First-principles data

At the r2SCAN+rVV10 level, hexagonal KSnAs [P6_3mc] (T = 600 K) shows a lattice heat conductivity of 1.6 W m-1 K-1, an isotopically pure κ_ph of 1.6 W m-1 K-1, a κ_ph with boundary scattering for 100 nm grains of 1.3 W m-1 K-1, a phonon thermal diffusivity of 1.2 mm²/s, a C_V of 1.32 MJ/(m³ K) and a heat-capacity-weighted mean anharmonic linewidth relative to frequency (%) of 3.7. According to r2SCAN+U, Co2B2O5 [P-1] (at 600 K) has a lattice heat conductivity of 3.0 W m-1 K-1, an isotopically pure κ_ph of 3.1 W m-1 K-1, a κ_ph with boundary scattering for 100 nm grains of 2.6 W m-1 K-1, a phonon thermal diffusivity of 0.84 mm²/s, a C_V of 3.59 MJ/(m³ K) and a heat-capacity-weighted mean anharmonic linewidth relative to frequency (%) of 5.2. At the r2SCAN+rVV10 level, LiAlTe2 [I-42d] (at 300 K) shows a κ_L,a of 5.6 W m-1 K-1, a lattice thermal conductivity along [010] of 5.6 W m-1 K-1 and a c-axis lattice thermal conductivity of 7.6 W m-1 K-1. According to r2SCAN+rVV10, tetragonal CuInSiSe4 [I-4] (T = 300 K) has a lattice heat conductivity of 5.0 W m-1 K-1, an isotopically pure κ_ph of 5.1 W m-1 K-1, a κ_ph with boundary scattering for 100 nm grains of 2.5 W m-1 K-1, a phonon thermal diffusivity of 3.2 mm²/s, a C_V of 1.56 MJ/(m³ K) and a heat-capacity-weighted mean anharmonic linewidth relative to frequency (%) of 1.7. At the r²SCAN level, double perovskite Sr2LuRuO6 (T = 600 K) shows a κ_L,a of 1.9 W m-1 K-1, a lattice thermal conductivity along [010] of 1.8 W m-1 K-1 and a c-axis lattice thermal conductivity of 1.9 W m-1 K-1. At the r²SCAN level, rhombohedral NaTmS2 [R-3m] (T = 600 K) shows a lattice heat conductivity of 2.1 W m-1 K-1, an isotopically pure κ_ph of 2.1 W m-1 K-1, a κ_ph with boundary scattering for 100 nm grains of 1.7 W m-1 K-1, a phonon thermal diffusivity of 1.1 mm²/s, a C_V of 1.86 MJ/(m³ K) and a heat-capacity-weighted mean anharmonic linewidth relative to frequency (%) of 4.7. According to r2SCAN+rVV10, monoclinic KBiGeS4 [P2_1/c] (T = 300 K) has a κ_L,a of 0.67 W m-1 K-1, a lattice thermal conductivity along [010] of 0.48 W m-1 K-1 and a c-axis lattice thermal conductivity of 0.41 W m-1 K-1. At the r2SCAN+U level, orthorhombic CuFeO(PO4) [Pnma] (T = 600 K) shows a κ_L,a of 1.8 W m-1 K-1, a lattice thermal conductivity along [010] of 3.4 W m-1 K-1 and a c-axis lattice thermal conductivity of 2.8 W m-1 K-1. According to r2SCAN+U, orthorhombic LiBaMnO3 [Cmcm] (T = 300 K) has a κ_L,a of 2.8 W m-1 K-1, a lattice thermal conductivity along [010] of 2.5 W m-1 K-1 and a c-axis lattice thermal conductivity of 4.7 W m-1 K-1. According to r2SCAN+U, Mg2SnVO6 [P1] (at 300 K) has a κ_L,a of 9.8 W m-1 K-1, a lattice thermal conductivity along [010] of 10 W m-1 K-1 and a c-axis lattice thermal conductivity of 9.8 W m-1 K-1. At the r²SCAN level, η-Mn3N2 (T = 600 K) (remark: metallic, and in good metals electrons carry most of the heat; by PBEsol, their part is 12 W/(m K) at 300 K; the lattice part leaves out scattering by electrons, so may be too high) shows a κ_L,a of 9.2 W m-1 K-1, a lattice thermal conductivity along [010] of 9.2 W m-1 K-1 and a c-axis lattice thermal conductivity of 8.1 W m-1 K-1. According to r2SCAN+U, Ba3MnTi2O9 [P63mc] (at 300 K) has a κ_L,a of 4.9 W m-1 K-1, a lattice thermal conductivity along [010] of 4.9 W m-1 K-1 and a c-axis lattice thermal conductivity of 5.1 W m-1 K-1. According to r²SCAN, rhombohedral YSF [R-3m] (T = 600 K) has a lattice heat conductivity of 3.0 W m-1 K-1, an isotopically pure κ_ph of 3.0 W m-1 K-1, a κ_ph with boundary scattering for 100 nm grains of 2.4 W m-1 K-1, a phonon thermal diffusivity of 1.4 mm²/s, a C_V of 2.06 MJ/(m³ K) and a heat-capacity-weighted mean anharmonic linewidth relative to frequency (%) of 7.1. At the r²SCAN level, orthorhombic AgRhGeS4 [Imma] (T = 300 K) shows a κ_L,a of 4.9 W m-1 K-1, a lattice thermal conductivity along [010] of 5.4 W m-1 K-1 and a c-axis lattice thermal conductivity of 5.0 W m-1 K-1. At the r²SCAN level, rhombohedral Ba4Nb2WO12 [R3m] (T = 300 K) shows a κ_L,a of 2.4 W m-1 K-1, a lattice thermal conductivity along [010] of 2.4 W m-1 K-1 and a c-axis lattice thermal conductivity of 1.7 W m-1 K-1. At the r²SCAN level, triclinic CuZn2(PO4)2 [P-1] (T = 600 K) shows a lattice heat conductivity of 3.5 W m-1 K-1, an isotopically pure κ_ph of 3.5 W m-1 K-1, a κ_ph with boundary scattering for 100 nm grains of 2.7 W m-1 K-1, a phonon thermal diffusivity of 1.1 mm²/s, a C_V of 3.28 MJ/(m³ K) and a heat-capacity-weighted mean anharmonic linewidth relative to frequency (%) of 4.0. At the r²SCAN level, monoclinic GdP5 [P2_1/m] (T = 600 K) shows a κ_L,a of 2.6 W m-1 K-1, a lattice thermal conductivity along [010] of 4.2 W m-1 K-1 and a c-axis lattice thermal conductivity of 3.6 W m-1 K-1. At the r2SCAN+rVV10 level, hexagonal Sb2Si3O9 [P6_3/m] (T = 300 K) shows a κ_L,a of 2.8 W m-1 K-1, a lattice thermal conductivity along [010] of 2.8 W m-1 K-1 and a c-axis lattice thermal conductivity of 2.0 W m-1 K-1. According to r²SCAN, tetragonal Y3C4 [P4/mnc] (T = 300 K) (remark: metallic, and in good metals electrons carry most of the heat; the lattice part leaves out scattering by electrons, so may be too high) has a κ_L,a of 3.9 W m-1 K-1, a lattice thermal conductivity along [010] of 3.9 W m-1 K-1 and a c-axis lattice thermal conductivity of 2.5 W m-1 K-1. At the r²SCAN level, ullmannite-type BiIrSe (T = 600 K) shows a lattice heat conductivity of 5.7 W m-1 K-1, an isotopically pure κ_ph of 5.7 W m-1 K-1, a κ_ph with boundary scattering for 100 nm grains of 3.4 W m-1 K-1, a phonon thermal diffusivity of 3.0 mm²/s, a C_V of 1.92 MJ/(m³ K) and a heat-capacity-weighted mean anharmonic linewidth relative to frequency (%) of 0.80. According to r2SCAN+rVV10, monoclinic Ba2TiSe4 [P2_1/m] (T = 600 K) has a κ_L,a of 0.45 W m-1 K-1, a lattice thermal conductivity along [010] of 0.44 W m-1 K-1 and a c-axis lattice thermal conductivity of 0.55 W m-1 K-1. According to r2SCAN+rVV10, Ba2YInTe5 [Cmc21] (at 300 K) has a κ_L,a of 2.1 W m-1 K-1, a lattice thermal conductivity along [010] of 0.72 W m-1 K-1 and a c-axis lattice thermal conductivity of 0.97 W m-1 K-1. According to r2SCAN+U, ureyite (NaCrSi2O6) (T = 600 K) has a κ_L,a of 4.0 W m-1 K-1, a lattice thermal conductivity along [010] of 4.1 W m-1 K-1 and a c-axis lattice thermal conductivity of 6.2 W m-1 K-1. At the r²SCAN level, orthorhombic CaGa2Se2S2 [Cccm] (T = 300 K) shows a lattice heat conductivity of 1.5 W m-1 K-1, an isotopically pure κ_ph of 1.5 W m-1 K-1, a κ_ph with boundary scattering for 100 nm grains of 1.3 W m-1 K-1, a phonon thermal diffusivity of 0.93 mm²/s, a C_V of 1.60 MJ/(m³ K) and a heat-capacity-weighted mean anharmonic linewidth relative to frequency (%) of 3.6. According to r²SCAN, Ba3Rh2O9 [R-3c] (at 600 K) has a lattice heat conductivity of 1.3 W m-1 K-1, an isotopically pure κ_ph of 1.3 W m-1 K-1, a κ_ph with boundary scattering for 100 nm grains of 1.1 W m-1 K-1, a phonon thermal diffusivity of 0.46 mm²/s, a C_V of 2.72 MJ/(m³ K) and a heat-capacity-weighted mean anharmonic linewidth relative to frequency (%) of 4.6. According to r2SCAN+rVV10, Ba6IrP2Br3 [C2/m] (at 600 K) has a κ_L,a of 0.85 W m-1 K-1, a lattice thermal conductivity along [010] of 0.77 W m-1 K-1 and a c-axis lattice thermal conductivity of 0.57 W m-1 K-1. According to r²SCAN, double perovskite Sr2InNbO6 [P2_1/c] (T = 600 K) has a κ_L,a of 2.1 W m-1 K-1, a lattice thermal conductivity along [010] of 2.0 W m-1 K-1 and a c-axis lattice thermal conductivity of 2.1 W m-1 K-1. At the r²SCAN level, rhombohedral Cu3VTe3S [R3m] (T = 300 K) shows a κ_L,a of 6.5 W m-1 K-1, a lattice thermal conductivity along [010] of 6.5 W m-1 K-1 and a c-axis lattice thermal conductivity of 6.7 W m-1 K-1. At the r²SCAN level, trigonal AlSiO3 [P-31m] (T = 300 K) shows a κ_L,a of 69 W m-1 K-1, a lattice thermal conductivity along [010] of 69 W m-1 K-1 and a c-axis lattice thermal conductivity of 46 W m-1 K-1. At the r²SCAN level, monoclinic LiSrGaN2 [C2/m] (T = 600 K) shows a κ_L,a of 1.7 W m-1 K-1, a lattice thermal conductivity along [010] of 1.5 W m-1 K-1 and a c-axis lattice thermal conductivity of 1.6 W m-1 K-1. According to r²SCAN, Mn2SiSe4 [Pnma] (at 300 K) has a κ_L,a of 1.3 W m-1 K-1, a lattice thermal conductivity along [010] of 1.7 W m-1 K-1 and a c-axis lattice thermal conductivity of 2.5 W m-1 K-1. At the r2SCAN+rVV10 level, zinc-blende ZnPo (T = 300 K) shows a lattice heat conductivity of 11 W m-1 K-1, an isotopically pure κ_ph of 11 W m-1 K-1, a κ_ph with boundary scattering for 100 nm grains of 4.1 W m-1 K-1, a phonon thermal diffusivity of 8.3 mm²/s, a C_V of 1.30 MJ/(m³ K) and a heat-capacity-weighted mean anharmonic linewidth relative to frequency (%) of 0.96.